DFT results

r²SCAN+U gives Cu5V2O10 (space group P-1) an ω_max(Γ) without LO-TO splitting of 869 cm-1, a strength of the most intense infrared absorption line normalised to the summed strength of all lines of 22 %, an IR intensity of the strongest mode of 3078 km/mol per formula unit, a total IR intensity per unit volume of 69.55 km/mol per Å³ and a frequency of the most intense IR-active mode of 703 cm-1. DFT (r2SCAN) predicts that beta-cobalt aluminide has an ω_max(Γ) without LO-TO splitting of 344 cm-1, a frequency of the lowest-lying optical mode of 344 cm-1 and a root-mean-square vibrational frequency of 243.4 cm-1.